Computed values

AgVCl5 (C2/c, No. 15)
functional: r2SCAN+U+rVV10 shifted to the HSE06 gap
refractive index nb at 589 nm: 2.04
refractive index n for 589 nm light polarised at 4° to the c axis: 2.06
index of refraction at 589 nm approximately perpendicular to the bc-plane: 2.20

Cd2SiO4 (Fddd), holes
functional: r2SCAN + SOC
peak thermoelectric power factor per relaxation time at 300 K: 20 ×10¹⁰ W/(m K² s)
peak thermoelectric power factor per relaxation time at 600 K: 33 ×10¹⁰ W/(m K² s)
peak thermoelectric power factor per relaxation time at 900 K: 37 ×10¹⁰ W/(m K² s)

Na2Cu2NpSe4 (C2/m, No. 12)
functional: r2SCAN meta-GGA
conduction-band effective mass at 2° from the a axis: 2.9 mₑ
electron effective mass along b: 3.7 mₑ
electron effective mass along a direction 2° from the reciprocal axis c*: 14 mₑ

YMgPt4Ga2 (R-3m, No. 166)
functional: r2SCAN meta-GGA
yttrium 4d occupation number per atom: 1.9
band center ε_4d − EF of occupied Y states: -2.59 eV
platinum 5d occupation number per atom: 9.1
band center ε_5d − EF of occupied Pt states: -3.49 eV
gallium 4s occupation number per atom: 1.2
band center ε_4s − EF of occupied Ga states: -7.38 eV

FeTi2O2(PO4)2 (P2_1/c, No. 14)
functional: r2SCAN+U
energy above hull (E_hull): 0.0 meV/atom
ρ_calc: 3.54 g/cm^3

Y3AgAu2In3 (P-62m)
functional: r2SCAN meta-GGA
real relative permittivity (n² − k²) at 633 nm: -2.0
optical dielectric constant (imaginary part, 633 nm): 24

zircon-type ZrSiO4, Si-site vacancy
functional: PBE0
remark: the host may rearrange around v_Si(-1); v_Si can rearrange into a lower defect
(4−/−) defect level above the top of the valence band: 3.32 eV

BaWC2 (P1, No. 1)
functional: r2SCAN+rVV10
ρ_calc: 7.51 g/cm^3
energy above the convex hull of competing phases: 86 meV/atom
cohesion energy: 6.59 eV per atom
density of states at the Fermi level: 0.16 per eV per atom

CdThF6 (Fm-3m, No. 225)
functional: HSE06 hybrid DFT
min. optical phonon freq. at Γ (imag. as negative): 25.93 cm-1

K2NiF4-type Sr2MnO4
functional: r2SCAN + SOC
magnetocrystalline anisotropy constant: 0.056 MJ/m³
magnetic anisotropy energy (MAE): 0.031 meV per magnetic atom

As2Se2S (R-3m, No. 166)
functional: r2SCAN+rVV10
remark: has imaginary modes
maximum imaginary frequency in the phonon spectrum (given as negative): -52 cm-1
frequency of the highest phonon mode: 286 cm-1
highest LO phonon frequency at Γ: 281 cm-1

ZnTiN2 (P-4m2)
functional: r2SCAN meta-GGA
ΔEf: -1.04 eV per atom

TlHgCl3 (Pnma)
functional: r2SCAN+rVV10 and r2SCAN
conduction-band Fröhlich electron–phonon coupling constant: 4.63
electron polaron binding energy Ep: 94 meV
hole Fröhlich parameter αh: 7.30
effective LO phonon energy ħω_LO: 19 meV

SrIr2Sn2 (I4/mmm)
functional: r2SCAN meta-GGA
atomic volume: 22.6 Å3/atom

LaMgPd4Zn2 (R-3m, No. 166)
functional: r2SCAN meta-GGA
density of states at the Fermi energy: 0.47 per eV per atom

Ta3Nb4Pd (Pmmm)
functional: r2SCAN meta-GGA
average Bader volume of Ta: 18.3 Å3
average Bader volume of Nb: 16.5 Å3
average Bader volume of Pd: 19.8 Å3